the indium gallium aluminum arsenide In₂GaAlAs₄ in Pm was studied in PET-OMat-S (machine-learned potential), where its unit-cell volume equals 211.9 Å³, its number of formula units Z equals 1 and its volume per atom equals 26.48 Å³.
Within DFT (r2SCAN), the La-Th compound La₄Th in I4/m is found to have a unit-cell volume of 355.2 Å³, a number of atoms in the cell of 10 and a volume per atom of 35.52 Å³.
Within optB88-vdW, the tungsten hafnium carbide WHfC₂ in P6̄m2 is found to have a unit-cell volume of 53.04 Å³, a number of atoms in the cell of 4 and a volume per atom of 13.26 Å³.
the barium zirconium titanium oxide Ba₂ZrTiO₆ in P4/mmm was studied in DFT (r2SCAN), where its unit-cell volume equals 138.5 Å³, its number of atoms in the cell equals 10 and its volume per atom equals 13.85 Å³.
the Ca-Pt-Sn compound Ca₃PtSn₃ in C2/m was studied in DFT (r2SCAN), where its unit-cell volume (Z = 4) equals 751.5 Å³.
the Nb-Au-Li compound NbAuLi in Cmme was studied in hybrid DFT (HSE06), where its unit-cell volume equals 202.7 Å³ and its number of atoms in the cell equals 12.
Within DFT (r2SCAN), CaPdBi in F-43m is found to have a unit-cell volume (12 atoms) of 308.9 Å³.
C2 Hf1 Si1 in P6₃mc was studied in PET-OMAD-S (machine-learned potential), where its unit-cell volume equals 104.4 Å³ and its number of atoms in the cell equals 8.
the strontium calcium silver arsenide SrCaAg₂As₂ in P3̄m1 was studied in HSEsol, where its unit-cell volume (6 atoms) equals 137.4 Å³.
Within DFT (r2SCAN), the Sr-Mg-Bi compound SrMgBi₂ in I4/mmm is found to have a unit-cell volume of 514.6 Å³ and a number of formula units Z of 4.
Within DFT (r2SCAN), B2 AgZn is found to have a unit-cell volume of 31.09 Å³, a number of atoms in the cell of 2 and a volume per atom of 15.54 Å³.
Within hybrid DFT (HSE06), BaNb2Te4 in Pbcm is found to have a unit-cell volume of 857.6 Å³ and a number of formula units Z of 4.
Zn4TeSe2S in P-42m was studied in DFT (r2SCAN), where its unit-cell volume equals 186.2 Å³ and its number of atoms in the cell equals 8.
tau-MnAl in P4/mmm was studied in HISS (remark: doubtful), where its unit-cell volume (Z = 1) equals 32.76 Å³.
LaLuAl2O6 in P-3m1 was studied in DFT (PBEsol), where its unit-cell volume (Z = 1) equals 122.9 Å³.
epsilon-TeI₄ was studied in DFT (LDA), where its unit-cell volume (80 atoms) equals 3052 Å³ and its volume per atom equals 38.15 Å³.
the Ag-Zn-Ga compound Ag₂Zn₃Ga₃ in R32 was studied in DFT (LDA), where its unit-cell volume (hexagonal axes) equals 364.0 Å³ and its number of formula units Z equals 3.
Al4 As1 N2 P1 in Pm was studied in DFT (PBEsol), where its unit-cell volume (8 atoms) equals 123.4 Å³.
Within hybrid DFT (HSE06), Cs2PbSi in P-42c is found to have a unit-cell volume (Z = 16) of 2948 Å³.
Ba1 S1 Sr1 Te1 in R3m was studied in WC, where its unit-cell volume (hexagonal axes) equals 406.4 Å³, its number of atoms in the cell equals 12 and its volume per atom equals 33.87 Å³.
Ag2 Cs4 S8 Si1 W1 in C2 was studied in hybrid DFT (HSE06), where its unit-cell volume (32 atoms) equals 1054 Å³ and its volume per atom equals 32.93 Å³.
CeSc(BH4)6 in Fm-3 was studied in r2SCANh, where its unit-cell volume equals 1317 Å³ and its number of atoms in the cell equals 128.
As1 I3 in R3̄ was studied in PBE+D3, where its unit-cell volume (hexagonal axes, Z = 6) equals 915.7 Å³ and its volume per atom equals 38.15 Å³.
WAl4 in Cm was studied in LAK, where its unit-cell volume equals 478.5 Å³ and its number of formula units Z equals 6.